Simulation summary

ScYTe2SeS (#1) / r²SCAN / bulk modulus K 49 GPa
Sc6P3Se2S (#12) / r²SCAN / bulk modulus K 96 GPa